First-principles data

We ran HSE06 with spin–orbit coupling on hole carriers in Mo$_{2}$BiAgO$_{8}$ in I$\bar{4}$m2 and found that its Seebeck coefficient α for a doping density of 1e+18/cm³ at 300 K is 670 μV K⁻¹, its Seebeck coefficient α for a doping density of 1e+19/cm³ at 300 K is 472 μV K⁻¹, its Seebeck coefficient α for a doping density of 1e+20/cm³ at 300 K is 277 μV K⁻¹ and its Seebeck coefficient α for a doping density of 1e+21/cm³ at 300 K is 101 μV K⁻¹.
We ran r²SCAN+rVV10 on the ML antimonene/TaC (100) interface and found that its unrelaxed W$_{sep}$ is 0.980 J m⁻², its interface distance d is 2.95 Å and its contact work function is 3.66 eV.
When the O 1s core level of boron suboxide (B$_{6}$O) in R$\bar{3}$m is calculated with HSE06, the binding energy below the valence band edge is 531.57 eV.
When CuTi2O2(PO4)2 in P21/c is calculated with r2SCAN, the effective density of states for holes at T = 300 K is 3e+20 cm^-3, the spacing between the uppermost valence band and the next one of like spin is 0.00 eV and the energy separation between the spin-up and spin-down valence-band maxima is 0.32 eV.
When rhombohedral PrOF is calculated with r2SCAN, the ΔE(VB1–VB2) is 0.48 eV.
When Zr2Ag in I4/mmm is calculated with r2SCAN, the principal EFG component V$_{zz}$ at the Zr site is 0.36 ×10²¹ V/m², the electric field gradient asymmetry η at the zirconium nucleus is 0.00, the Zr quadrupolar coupling magnitude is 1.52 MHz, the highest Zr NQR frequency is 0.455 MHz, the principal EFG component V$_{zz}$ at the Ag site is -5.89 ×10²¹ V/m² and the electric field gradient asymmetry η at the silver nucleus is 0.00.
When ordered Mg$_{0.4}$Cd$_{0.6}$S$_{0.6}$Te$_{0.4}$ in R3m (uniaxial strain ∥ [11$\bar{2}$0]: -1.6%) is calculated with HSE06, the wavenumber of the lowest-lying optical phonon at the Brillouin zone centre (negative if imaginary) is 25.77 1/cm.
When MgSrBaF$_{6}$ in P$\bar{3}$1c is calculated with r2SCAN, the stiffness coefficient c$_{11}$ is 95.4 GPa, the stiffness coefficient c$_{12}$ is 54.0 GPa, the stiffness coefficient c$_{13}$ is 43.4 GPa, the stiffness coefficient c$_{33}$ is 48.0 GPa, the stiffness coefficient c$_{44}$ is 31.6 GPa and the stiffness coefficient c$_{15}$ is 8.6 GPa.
We ran r²SCAN with the gap of HSE06, with independent particles on NbTa$_{3}$Tl$_{2}$O$_{11}$ in C222$_{1}$ and found that its k (film, λ = 532 nm) is 0.00 and its index of refraction of the film at 532 nm is 2.71.
When SrGe$_{3}$S$_{4}$ in Pm is calculated with r²SCAN with spin–orbit coupling (remark: The undoped crystal's own electrons and holes change the coefficient by 10 μV/K or more up to 10¹⁸ per cm³ at 900 K, and the second set's often at heavier doping and lower temperature too. Those values hang on the gap, and on giving electrons and holes the same relaxation time. r2SCAN usually makes a gap too narrow. HSE06 gives these bands a gap of 1.19 eV), the undoped Seebeck coefficient α at 600 K (scattering rate ∝ DOS) is -741 μV K⁻¹ and the undoped Seebeck coefficient α at 900 K (scattering rate ∝ DOS) is -509 μV K⁻¹.
We ran r2SCAN on Sc2Pd2Si3 in Cmcm and found that its bulk modulus is 138 GPa.
We ran r²SCAN+rVV10 with HSE06 band edges on the point defect V$_{W}$ in tungsten sulfoselenide (WSeS) in P$\bar{3}$m1 and found that its E$_{ZPL}$ (hole capture, initial charge -2) is 0.94 eV, its Franck–Condon relaxation energy on hole trapping by the -2 charge state is 0.10 eV, its ⟨ħω⟩ (h⁺ capture, initial q = -2) is 20 meV, its classical NMP hole-capture barrier (initial charge state -2) is 1.66 eV, its photoluminescence peak energy for radiative recombination of a valence-band hole with the defect in charge state -2 is 0.84 eV and its FWHM at 300 K of the luminescence from hole capture by a centre of charge -2 is 0.18 eV.